First-principles data

Crystal, Symmetry, System, Theory, (11-20) out-of-plane strain [%]
Ni3In2Ge, P6/mmm, -2.4% biaxial strain in the (11-20) plane, DFT (PBEsol), 2.579